DFT results

With r2SCAN meta-GGA, we obtain for bulk PtSb a volume change on forming from the elements of -10.9 %, a heat of formation of -82.8 kJ/mol, an energy above competing phases of 1.34 kJ/mol, a Young's modulus of 93.8 GPa, a bulk modulus of 137 GPa and a shear modulus of 34 GPa. With r2SCAN meta-GGA, we obtain for tetragonal Ni₅GaSi (P4/mmm, No. 123) an energy above hull of 72 meV/atom, a cohesive energy of 4.72 eV/atom, a states at Fermi level of 0.71 per eV per atom, an unenhanced Sommerfeld coefficient of 11.62 mJ/(mol K²) and a density of 8.06 g/cm³.